Calculated properties

Q: What does DFT-r2SCAN give for orthorhombic TiPtNiZn (F222)?
A: The volume of the unit cell (Z = 4) is 216.3 Å³.

Q: What does DFT-PBE give for Sc11Fe3Ir (Fm-3m)?
A: The volume of the conventional unit cell (120 atoms) is 2317 Å³ and the volume per atom is 19.31 Å³.

Q: What does DFT-PBE give for cubic AuCu2Ti (F-43m)?
A: The volume of the conventional unit cell is 235.9 Å³ and the number of formula units Z is 4.

Q: What does DFT-r2SCAN give for triclinic P4S5I2 (P1)?
A: The unit-cell volume is 370.8 Å³ and the number of atoms in the cell is 11.

Task: estimate the MS2 result for ZrAu3S4 (P-43m).
Answer: cell volume V 206.4 Å³ and number of atoms in the cell 8

Task: estimate the MACE-MPA-0 (machine-learned potential) result for orthorhombic Li8O2Br3Cl (Amm2).
Answer: conventional cell volume (28 atoms) 426.0 Å³

Task: estimate the r²SCAN+SOC result for hexagonal Lu4SnN2S (P-6m2).
Answer: unit cell volume (8 atoms) 140.5 Å³

Task: estimate the r²SCAN+rVV10 result for trigonal Cs3Eu2F9 (P-3m1).
Answer: volume of the conventional unit cell 301.7 Å³ and number of atoms in the cell 14

Q: What does vdW-DF-cx give for monoclinic SiS2 (silicon disulfide) (P21/c)?
A: The unit cell volume is 271.2 Å³, the number of atoms in the cell is 12 and the volume per atom is 22.60 Å³.

Task: estimate the DFT-PBEsol result for delta-WN (P-6m2).
Answer: unit cell volume (Z = 1) 20.15 Å³ and volume per atom 10.07 Å³

Task: estimate the DFT-HSE06 result for TaTiSi (I4/mmm).
Answer: volume of the unit cell (Z = 4) 185.9 Å³

Task: estimate the DFT-r2SCAN result for rhombohedral ZrTiC (R3m).
Answer: unit cell volume (hexagonal axes) 136.7 Å³ and number of formula units Z 3

Task: estimate the r²SCAN+rVV10 result for monoclinic CsRbMgI4 (P21/m).
Answer: volume of the conventional unit cell (14 atoms) 636.3 Å³

Q: What does MACE-MPA-0+D3(BJ) (machine-learned potential) give for tetragonal LiGaO2 (lithium gallate) (P41212)?
A: The unit cell volume is 182.0 Å³ and the number of formula units Z is 4.

Task: estimate the rVV10 result for hexagonal AlB3N4 (P-6m2).
Answer: unit cell volume (8 atoms) 87.74 Å³ and volume per atom 10.97 Å³

Q: What does SevenNet-l3i5 (machine-learned potential) give for tetragonal MgZn3S4 (P-4m2)?
A: The unit cell volume is 167.4 Å³ and the number of formula units Z is 1.

Task: estimate the DFT-r2SCAN result for MgZn2SSe2 (P-3m1).
Answer: volume of the unit cell (6 atoms) 110.6 Å³

Task: estimate the DFT-r2SCAN result for rhombohedral Bi6SeO12 (R-3).
Answer: unit cell volume (hexagonal axes) 862.4 Å³ and number of formula units Z 3

Q: What does DFT-r2SCAN give for Zr10BSb6 (P-31m)?
A: The unit cell volume (Z = 1) is 360.1 Å³ and the volume per atom is 21.18 Å³.

Q: What does DFT-PBEsol give for tetragonal Fe (iron) (I4/mmm)?
A: The cell volume V (2 atoms) is 20.31 Å³.

Task: estimate the DFT-PBEsol result for tetragonal YbPd2Si2 (I4/mmm).
Answer: volume of the conventional unit cell (10 atoms) 167.8 Å³

Task: estimate the r²SCAN+rVV10 result for orthorhombic PtPbBi (Fmmm).
Answer: volume of the unit cell (24 atoms) 573.1 Å³

Task: estimate the DFT-r2SCAN result for rhombohedral Cd2GaBiO6 (R3).
Answer: unit cell volume (hexagonal axes, Z = 3) 369.0 Å³ and volume per atom 12.30 Å³

Q: What does PBEsol+D3 give for trigonal B4P2AsSb (P3m1)?
A: The unit cell volume (8 atoms) is 109.5 Å³.

Task: estimate the DFT-r2SCAN result for cubic MnPd2Te (Fm-3m).
Answer: volume of the conventional unit cell 277.8 Å³ and number of atoms in the cell 16

Task: estimate the HSEsol result for orthorhombic NbVFe (Imma).
Answer: cell volume (12 atoms) 158.9 Å³

Q: What does DFT-HSE06 give for orthorhombic ZrSbSe (Immm)?
A: The conventional cell volume is 277.3 Å³ and the number of formula units Z is 4.

Q: What does PET-OMat-S (machine-learned potential) give for hexagonal Mn6AlSn (P-6m2) (remark: not the ground state)?
A: The conventional cell volume is 106.4 Å³, the number of formula units Z is 1 and the volume per atom is 13.29 Å³.

Q: What does DFT-r2SCAN give for hexagonal MnIrSi (P-62m)?
A: The conventional cell volume is 126.4 Å³ and the number of atoms in the cell is 9.

Task: estimate the DFT-r2SCAN result for monoclinic CoRuP4 (P2/m).
Answer: volume of the unit cell 82.62 Å³ and number of formula units Z 1

Task: estimate the HISS result for rhombohedral Mn2Cr3GaS8 (R-3m) (remark: not the ground state).
Answer: unit cell volume (hexagonal axes) 788.7 Å³ and number of atoms in the cell 42

Task: estimate the r²SCAN+rVV10 result for hexagonal YBeNS (P63mc).
Answer: unit-cell volume 121.9 Å³, number of formula units Z 2 and volume per atom 15.24 Å³